- Ca2Al3Si3O13 [P21/m]: r²SCAN energy above hull 68 meV/atom, cohesive energy 6.26 eV/atom, density 3.34 g/cm³
- TbPt2In [P63/mmc, no. 194]: r²SCAN unscreened plasma energy of free electrons 4.78 eV, least unscreened plasma energy over polarisations 4.23 eV, lowest plasmon 12.55 eV, plasmonic quality −ε1/ε2 at 633 nm 0.30, sunlight absorbed by an opaque piece 39 %, daylight through a 10 nm film 34 %
- C6H18Cl2N2O2Zn [P21, no. 4]: r2SCAN+SOC valence spin splitting 0.00 meV, conduction spin splitting 0.00 meV
- ordered La2BiSb0.5P0.5 [P2/m, no. 10]: r2SCAN+rVV10 plasma frequency 1.05 eV, rms Fermi velocity 3.94 ×10⁵ m/s, resistivity times mean free path 186 ×10⁻¹⁶ Ω m², lowest plasma frequency 0.98 eV, highest plasma frequency 1.14 eV, resistivity times mean free path along best axis 165 ×10⁻¹⁶ Ω m²
- Cu2HgSnTe3S [Cm, no. 8]: r2SCAN+SOC (remark: The undoped crystal's own electrons and holes change the coefficient by 10 μV/K or more up to 10²⁰ per cm³ at 300 K, up to 10²⁰ at 600 K and up to 10²⁰ at 900 K, and the second set's often at heavier doping and lower temperature too. Those values, of which some even have their sign reversed, hang on the overlap, and on giving electrons and holes the same relaxation time. r2SCAN can close a real gap. HSE06 gives these bands a gap of 0.25 eV) undoped conductivity over relaxation time (300 K) 4.5 ×10¹⁸ per Ω m s, undoped conductivity over relaxation time (600 K) 6.1 ×10¹⁸ per Ω m s, undoped conductivity over relaxation time (900 K) 8.9 ×10¹⁸ per Ω m s
- scheelite-type BaMoO4 [I41/a], C on O's site: r2SCAN with HSE06 band edges (remark: further charges may be stable) transition level above valence band (-1/-2) 4.34 eV, transition level below conduction band (-1/-2) 1.24 eV
- ZrV2Se4 [Cm, no. 8]: r²SCAN rms displacement along one axis at 0 K (Zr) 0.038 Å, rms displacement along one axis at 0 K (V) 0.045 Å, rms displacement along one axis at 0 K (Se) 0.040 Å
- MoO3/ZrNCl bilayer: r2SCAN+rVV10 binding energy 8.75 meV/Å²
- SnNb2O6 [C2/c], Nb 3d core level, reference: niobium, in space group 229: r²SCAN binding energy from the valence band top 205.76 eV, binding energy shift 3.46 eV, initial state part of the shift 2.02 eV, screening part of the shift 1.44 eV
- C13H22O3 [P21, no. 4]: r2SCAN+rVV10 mean Bader basin volume (C) 7.5 Å³, mean Bader basin volume (H) 6.1 Å³, mean Bader basin volume (O) 15.4 Å³
- Sr5SnNb36O96 [C2, no. 5]: HSE06 calculated band gap 2.75 eV
- CaZn2Sn2 [C2/m, no. 12]: r²SCAN elastic constant (C11) 79.9 GPa, elastic constant (C12) 38.1 GPa, elastic constant (C13) 36.5 GPa, elastic constant (C22) 113 GPa, elastic constant (C23) 29.1 GPa, elastic constant (C33) 99.3 GPa
- Cr3WTi2C6 [C2/m, no. 12]: SevenNet-0 (machine-learned potential) volume 9.4 Å³/atom
- AgSeSTaO7 [Ama2, no. 40]: r2SCAN+D3(BJ) volume 13.7 Å³/atom
- CuBS2 [I-42d]: r2SCAN shifted to the HSE06 gap onset of direct absorption at 1 per μm 3.33 eV, calculated onset above band gap 0.57 eV, onset of direct absorption at 10 per μm 3.94 eV, direct absorption at 589 nm 0.00 per μm, efficiency of an ideal solar cell 0.5 μm thick by direct absorption 1.7 %
- Ca3BN3 [P4/mmm, no. 123], calculated at 300 K: r²SCAN lattice thermal conductivity (a) 13 W/(m K), lattice thermal conductivity (b) 13 W/(m K), lattice thermal conductivity (c) 5.3 W/(m K)